| compound | symmetry | theory | As–neighbour distance averaged over the 4 closest atoms [Å] |
|---|---|---|---|
| Al3As2N | Cmc2_1 | r2SCAN | 2.449 |